Computed values

* (0001)-oriented Ba1 O24 P6 Ti4 surface (R$\bar{3}$, #148), top layer Ti, then 3 O: r2SCAN surface LUMO depth below the bulk conduction band minimum 1.81 eV, scalar surface stress ½ Tr f (positive if tensile) -1.3 N/m
* SrSc2O4 (Pnma), (100) surface, ending in Sr over O: r2SCAN surface LUMO depth below the bulk conduction band minimum 0.96 eV, scalar surface stress ½ Tr f (positive if tensile) -0.5 N/m
* (112)-oriented Ba1 Fe2 O5 Y1 surface (P4/mmm, #123), top layer Fe, then 2 O: r²SCAN+U surface LUMO depth below the bulk conduction band minimum 0.16 eV, scalar surface stress ½ Tr f (positive if tensile) -0.6 N/m
* (210)-oriented O6 Sn1 Sr2 Zr1 surface (Fm$\bar{3}$m, #225), top layer a half-occupied layer of Sr$_2$O$_2$, then ZrSnO$_4$: r2SCAN surface LUMO depth below the bulk conduction band minimum 1.65 eV, scalar surface stress ½ Tr f (positive if tensile) 1.8 N/m